Simulation summary

Compound; Symmetry; Theory; Result
zinc-blende InP; F-43m; HSE06+D3; "unit cell volume (8 atoms) 198.2 Å³; volume per atom 24.78 Å³"
Ca5YAu6; #71; r2SCAN; "unit cell volume (24 atoms) 560.6 Å³; volume per atom 23.36 Å³"
SrMgAu2Ga2; #12; MACE-MPA-0 (machine-learned potential); unit cell volume (Z = 2) 261.5 Å³
ZrSi3O8; P3; rigid-ion Morse (force field); "unit cell volume 227.0 Å³; number of formula units Z 1"
Ag2TcF7; #15; r2SCAN; "unit cell volume 553.6 Å³; number of formula units Z 4"
Ca2YLuCo4Ge4; #12; N12; "unit cell volume 420.8 Å³; number of formula units Z 2"
tantalum (Ta); #229; TPSS; unit cell volume (2 atoms) 35.95 Å³
Na5CoSO2; #123; MACE-MPA-0 (machine-learned potential); "unit cell volume 175.9 Å³; number of formula units Z 1"
CdMgSe2; #156; PET-OMat-S (machine-learned potential); unit cell volume (4 atoms) 113.6 Å³
barium orthostannate (Ba2SnO4); #139; WC; "unit cell volume 231.6 Å³; number of formula units Z 2"
Mg4SnSi; #123; PET-OMAD-S (machine-learned potential); "unit cell volume 139.3 Å³; number of atoms in the cell 6"
W3Ni2Al4; #21; EAM (force field); "unit cell volume 288.4 Å³; number of atoms in the cell 18"
PO2; #225; PBEsol; "unit cell volume 105.1 Å³; number of atoms in the cell 12"
Ba3CaSr4Cd8; #160; HSE06; "unit cell volume (hexagonal axes) 1991 Å³; number of formula units Z 3"
alpha-NaH2N; #70; PBEsol; "unit cell volume 711.5 Å³; number of atoms in the cell 64; volume per atom 11.12 Å³"
Hf4Zr3Sn; #25; PBEsol; "unit cell volume 174.1 Å³; number of formula units Z 1"
C6H12CuN2O8; #43; r2SCAN+rVV10; "unit cell volume 1974 Å³; number of atoms in the cell 232"
NaYb4O4F; #87; r2SCAN; "unit cell volume 276.6 Å³; number of atoms in the cell 20"
WReTe4; #187; rev-vdW-DF2; "unit cell volume 154.2 Å³; number of atoms in the cell 6"
ZrTi6Bi6; #191; r2SCAN; "unit cell volume 280.9 Å³; number of formula units Z 1; volume per atom 21.61 Å³"
AgCu2In; F-43m; PBEsol; "unit cell volume 242.2 Å³; number of atoms in the cell 16; volume per atom 15.14 Å³"
In2Al5As4P3; R3m; r2SCAN; "unit cell volume (hexagonal axes) 978.3 Å³; number of formula units Z 3"
La2CoRh2Ni; C2/m; r2SCAN; "unit cell volume 207.5 Å³; number of formula units Z 2"
Mg2HgZnSeTe3; #6; HSE06; "unit cell volume 248.4 Å³; number of atoms in the cell 8"
HfTaCN; #166; PBEsol; unit cell volume (hexagonal axes, 24 atoms) 269.3 Å³
C10H16N2S2; #15; r2SCAN+rVV10; "unit cell volume 1055 Å³; number of formula units Z 4; volume per atom 8.790 Å³"
SbS2; #227; r2SCAN+rVV10; unit cell volume (48 atoms) 1128 Å³
Co6Ga2Se6S3; F222; r2SCAN; "unit cell volume 1425 Å³; number of formula units Z 4"
YCH; #12; r2SCAN; unit cell volume (12 atoms) 155.9 Å³
Pt10Zn3Sn3; #38; SevenNet-0 (machine-learned potential); "unit cell volume 528.7 Å³; number of formula units Z 2"
TaS4; P4/mcc; r2SCAN; unit cell volume (10 atoms) 188.6 Å³
CrAlGe; #43; r2SCAN; "unit cell volume 353.0 Å³; number of atoms in the cell 24; volume per atom 14.71 Å³"